Ba/ZnTe (001) was studied in r²SCAN with HSE06 band edges (remark: this method failed a lab check: a barrier's change between two contacts on one III–V crystal; this method failed a lab check: a barrier's change between two nitrides or other such compounds on Si or Ge), where its E_c − E_F at the interface equals 0.406 eV and its E_F − E_v at the interface equals 1.55 eV.
Within r²SCAN with HSE06 band edges, PdSi/CdTe (001) (remark: this method failed a lab check: a barrier's change between two contacts on one III–V crystal; this method failed a lab check: a barrier's change between two nitrides or other such compounds on Si or Ge) is found to have an E_c − E_F at the interface of 0.55 eV and an E_F − E_v at the interface of 0.69 eV.
Within r²SCAN+rVV10 with HSE06 band edges, a fcc Al (111)/rhombohedral Ba3As2O8 (0001) Schottky contact, fit 2 (remark: this method failed a lab check: a barrier's change between two metals on one substrate) is found to have an E_c − E_F at the interface of 2.71 eV and an E_F − E_v at the interface of 3.56 eV.
Within r²SCAN with HSE06 band edges, Re2P/SiGe (100) (remark: this method failed its lab check) is found to have an E_c − E_F at the interface of 0.83 eV and an E_F − E_v at the interface of 0.20 eV.
GdB2/CdTe (110) was studied in r²SCAN with HSE06 band edges (remark: this method failed its lab check; 4f levels left out), where its E_c − E_F at the interface equals 0.01 eV and its E_F − E_v at the interface equals 1.24 eV.
Ta2Ni/α-Ga2O3 (0001) was studied in r²SCAN with HSE06 band edges (remark: this method failed its lab check), where its E_c − E_F at the interface equals -0.01 eV and its E_F − E_v at the interface equals 4.63 eV.
Within r²SCAN+rVV10 with HSE06 band edges, Fm-3m HfC(100) on P42/mnm RuIn3(100) (remark: this method failed a lab check: a barrier's change between two metals on one substrate) is found to have an E_c − E_F at the interface of 0.257 eV and an E_F − E_v at the interface of 0.303 eV.
NbO/AlGaSb2 (110) was studied in r²SCAN with HSE06 band edges (remark: this method failed its lab check), where its E_c − E_F at the interface equals 0.70 eV and its E_F − E_v at the interface equals 0.15 eV.
Within r²SCAN+rVV10 with HSE06 band edges, CuZn(110) on MgWO4(010) (wolframite structure) is found to have an E_c − E_F at the interface of 0.96 eV.
Within r²SCAN with HSE06 band edges, HfNi2Si2/AlSb (001) (remark: this method failed its lab check) is found to have an E_c − E_F at the interface of 0.93 eV and an E_F − E_v at the interface of 0.64 eV.
a hexagonal VP (10-10)/rhombohedral CaCN2 (11-20) Schottky contact was studied in r²SCAN+rVV10 with HSE06 band edges (remark: this method failed a lab check: a barrier's change between two metals on one substrate), where its E_c − E_F at the interface equals 2.88 eV and its E_F − E_v at the interface equals 1.97 eV.
Within r²SCAN+rVV10 with HSE06 band edges, a D03 Fe3Si (110)/cubic CrN (100) Schottky contact (remark: this method failed a lab check: a barrier's change between two metals on one substrate) is found to have an E_c − E_F at the interface of 0.58 eV and an E_F − E_v at the interface of 1.03 eV.
a hexagonal TaB2 (10-12)/cubic MnO (100) Schottky contact was studied in r²SCAN+rVV10 with HSE06 band edges (remark: this method failed a lab check: a barrier's change between two metals on one substrate), where its E_c − E_F at the interface equals 1.22 eV and its E_F − E_v at the interface equals 1.79 eV.
Within r²SCAN+rVV10 with HSE06 band edges, a WC-type ZrTe (11-20)/cubic GaP (111)B Schottky contact (remark: this method failed a lab check: a barrier's change between two metals on one substrate) is found to have an E_c − E_F at the interface of 1.33 eV and an E_F − E_v at the interface of 0.88 eV.
Within r²SCAN with HSE06 band edges, TaPd2/H-terminated diamond (100) (remark: this method failed its lab check) is found to have an E_c − E_F at the interface of 4.76 eV and an E_F − E_v at the interface of 0.54 eV.
Within r²SCAN with hybrid band edges, amorphous B0.6Nd0.4O1.5 on GaN (remark: a learned potential made the glass; this method failed a lab check: barrier for electrons; 4f levels left out) is found to have a band offset CBM(B0.6Nd0.4O1.5) − CBM(GaN) of 3.103 eV.
Within r²SCAN with hybrid band edges, Al0.7Zr0.3ON0.43 on top of GaN (remark: a learned potential made the glass; this method failed a lab check: barrier for electrons) is found to have a band offset CBM(Al0.7Zr0.3O1N0.43) − CBM(GaN) of 1.495 eV.
Within r²SCAN+rVV10 with HSE06 band edges, a cubic AcH2 (111)/cubic NaBr (100) Schottky contact, fit 3 (remark: this method failed a lab check: a barrier's change between two metals on one substrate) is found to have an E_c − E_F at the interface of 0.577 eV and an E_F − E_v at the interface of 4.76 eV.
an orthorhombic Ni3B (010)/tetragonal Sr2ZnN2 (001) Schottky contact was studied in r²SCAN+rVV10 with HSE06 band edges (remark: this method failed a lab check: a barrier's change between two metals on one substrate), where its E_c − E_F at the interface equals 0.587 eV and its E_F − E_v at the interface equals 1.03 eV.
Within r²SCAN+rVV10 with HSE06 band edges, a tetragonal MnGa (101)/rhombohedral MoS2 (0001) Schottky contact (remark: this method failed a lab check: a barrier's change between two metals on one substrate) is found to have an E_c − E_F at the interface of 0.55 eV and an E_F − E_v at the interface of 0.86 eV.
a C15 YPt2 (110)/chalcopyrite AgAlTe2 (110) Schottky contact was studied in r²SCAN+rVV10 with HSE06 band edges (remark: this method failed a lab check: a barrier's change between two metals on one substrate), where its E_c − E_F at the interface equals 1.13 eV and its E_F − E_v at the interface equals 0.835 eV.
Within r²SCAN+rVV10 with HSE06 band edges, Ni (001)/LiGaO2 (010) (β-NaFeO2 structure) is found to have an E_c − E_F at the interface of 1.61 eV.
Ni3Ge/Si (110) was studied in r²SCAN with HSE06 band edges, where its E_c − E_F at the interface equals 0.591 eV and its E_F − E_v at the interface equals 0.528 eV.
Cu (001)/MgF2 (110) (rutile structure) was studied in r²SCAN+rVV10 with HSE06 band edges, where its E_c − E_F at the interface equals 2.79 eV.
a tetragonal TiAlN2 (001) [rock salt (100)]/tetragonal CdZnTe2 (001) [zincblende (100)] Schottky contact was studied in r²SCAN+rVV10 with HSE06 band edges (remark: this method failed a lab check: a barrier's change between two metals on one substrate), where its E_c − E_F at the interface equals 0.33 eV and its E_F − E_v at the interface equals 1.19 eV.
Within r²SCAN with HSE06 band edges, YSi/AlN (0001) (remark: this method failed its lab check) is found to have an E_c − E_F at the interface of 2.04 eV and an E_F − E_v at the interface of 3.57 eV.
Within r²SCAN+rVV10 with HSE06 band edges, Fm-3m Cu(110) on P42/nmc ZrO2(100), fit 3 (remark: this method failed a lab check: a barrier's change between two metals on one substrate) is found to have an E_c − E_F at the interface of 1.49 eV and an E_F − E_v at the interface of 4.20 eV. In the lab, Cu on ZrO2 shows a Schottky barrier for electrons of 3.25 eV (ALD film on (100) Si, internal photoemission).
ErAs/c-BN (001) was studied in r²SCAN with HSE06 band edges (remark: this method failed its lab check; 4f levels left out), where its E_c − E_F at the interface equals 3.67 eV and its E_F − E_v at the interface equals 2.12 eV.
Ca2N/Ge (110) was studied in r²SCAN with HSE06 band edges (remark: this method failed its lab check), where its E_c − E_F at the interface equals 0.74 eV and its E_F − E_v at the interface equals -0.08 eV.
Within r²SCAN with HSE06 band edges, Ag/InAlP2 (110) (remark: this method failed a lab check: a barrier's change between two contacts on one III–V crystal; this method failed a lab check: a barrier's change between two nitrides or other such compounds on Si or Ge) is found to have an E_c − E_F at the interface of 1.41 eV and an E_F − E_v at the interface of 0.826 eV.
Within r²SCAN+rVV10 with HSE06 band edges, the Os (10-10)/single-layer WS2 contact (remark: this method failed a lab check: a barrier's change between two contacts, against spectra) is found to have an E_c − E_F at the interface of 0.892 eV and an E_F − E_v at the interface of 1.17 eV.
Pm-3m HfRu(110) on F-43m AlSb(110) was studied in r²SCAN+rVV10 with HSE06 band edges (remark: this method failed a lab check: a barrier's change between two metals on one substrate), where its E_c − E_F at the interface equals 0.885 eV and its E_F − E_v at the interface equals 0.669 eV.